Computed values

Compound & Space group & Method & Excess of the least direct gap over the band gap by DD-r2SCANH [eV] \\
\hline
Cu2Al2TeS3 & C2 & DD-r2SCANH with spin-orbit coupling & 0.00 \\